compound, symmetry, case, method, remark, result
Sr4Ru4O11, P1, -, DFT-r2SCAN, -, Fermi-level density of states 0.18 per eV per atom
Be substituting for Ge or Si at the Si/Si0.75Ge0.25(001) interface, -, areal density 1.66 × 10¹⁴ cm⁻², DFT-r2SCAN, the alloy is an ordered stand-in, "ΔE (substituting for Si in bulk Si0.75Ge0.25, relative to the main interface site) 0.00 eV; ΔE (substituting for Ge in bulk Si0.75Ge0.25, relative to the main interface site) 0.04 eV; ΔE (replacing Si in Si0.75Ge0.25 atomic layer 6, with respect to the main interface site) -0.02 eV; relative energy ΔE at the substitutional Ge site in the third atomic layer of Si0.75Ge0.25 (main interface site taken as zero) 0.08 eV; relative energy ΔE at the substitutional Si site in the third atomic layer of Si0.75Ge0.25 (main interface site taken as zero) 0.00 eV; solute energy relative to the main interface site (substituted for Si, second atomic layer on the Si0.75Ge0.25 side) 0.02 eV"